## half-Heusler AuPbSc
r²SCAN results
cell volume V: 285.3 Å³
number of atoms in the cell: 12
volume per atom: 23.77 Å³

## Ga3Mg2Ni (space group Cmcm)
GGA-PBEsol results
cell volume V (24 atoms): 379.4 Å³

## CH4 (space group C2/c)
CHGNet 0.3.0+D3(BJ) (machine-learned potential) results
unit-cell volume: 154.8 Å³
number of formula units Z: 4

## EuFr2H4 (space group I4/mmm)
r2SCAN+rVV10 results
volume of the conventional unit cell (Z = 2): 354.8 Å³

## Zn4SSe3 (space group Cm)
MACE-MPA-0 (machine-learned potential) results
volume of the unit cell: 366.4 Å³
number of formula units Z: 2

## SrMgZn2Ga (space group Imm2)
GGA-PBEsol results
conventional cell volume: 213.2 Å³
number of atoms in the cell: 10

## CuAu-I ordered As2GaIn
r²SCAN results
cell volume: 102.1 Å³
number of formula units Z: 1
volume per atom: 25.53 Å³

## rhombohedral AlLaO3
r²SCAN results
volume of the conventional unit cell (hexagonal axes): 327.3 Å³
number of atoms in the cell: 30